Task: estimate the EAM (force field) result for PtCoAl (C2/m).
Answer: unit cell volume (12 atoms) 165.0 Å³

Task: estimate the r2SCAN+U result for PbCu<sub>3</sub>O<sub>4</sub> (Pm-3n, No. 223).
Answer: unit cell volume (16 atoms) 186.2 Å³ and volume per atom 11.64 Å³